[r2SCAN meta-GGA] LiBe2AlO4 (P3m1): shear modulus = 112 GPa, Young's modulus = 279 GPa
[r2SCAN meta-GGA] WNi5Cu3 (Pmmn): shear modulus = 89 GPa, Young's modulus = 235 GPa
[r2SCAN meta-GGA] Zr4SbN2S (P-6m2): shear modulus = 93.4 GPa, Young's modulus = 235 GPa, Poisson ratio = 0.26, density = 7.00 g/cm³, hydrostatic bulk modulus = 163 GPa, universal anisotropy index = 0.20
[r2SCAN meta-GGA] Pd₃Se₂ (No. 155): shear modulus = 33 GPa, Young's modulus = 89 GPa
[r2SCAN meta-GGA] WTa₇ (No. 166): shear modulus = 68.5 GPa, Young's modulus = 186 GPa, Poisson ratio = 0.35, density = 17 g/cm³, hydrostatic bulk modulus = 213 GPa, universal anisotropy index = 0.02
[r2SCAN meta-GGA] BeOs (No. 187): shear modulus = 106 GPa, Young's modulus = 280 GPa
[r2SCAN+U] TiNiF₆ (No. 148): shear modulus = 33.6 GPa, Young's modulus = 68.2 GPa, Poisson ratio = 0.01, density = 3.63 g/cm³, hydrostatic bulk modulus = 18.4 GPa, universal anisotropy index = 3.4
[r2SCAN meta-GGA] sodium borohydride (No. 62): shear modulus = 13 GPa, Young's modulus = 33 GPa
[r2SCAN meta-GGA] AgCuPtMg₃Y₃ (No. 174): shear modulus = 22.7 GPa, Young's modulus = 61.3 GPa, Poisson ratio = 0.35, density = 5.90 g/cm³, hydrostatic bulk modulus = 67.3 GPa, universal anisotropy index = 1.5
[r2SCAN+U] ErVO4 (I41/amd): shear modulus = 58 GPa, Young's modulus = 153 GPa
[r2SCAN+rVV10] Mo2Sb2O11 (R-3m): shear modulus = 31.0 GPa, Young's modulus = 78.3 GPa, Poisson ratio = 0.26, density = 4.52 g/cm³, hydrostatic bulk modulus = 37.8 GPa, universal anisotropy index = 2.3
[r2SCAN meta-GGA] RuSrN₃ (No. 10): shear modulus = 36.2 GPa, Young's modulus = 94.7 GPa, Poisson ratio = 0.31, density = 5.24 g/cm³, hydrostatic bulk modulus = 64.0 GPa, universal anisotropy index = 7.9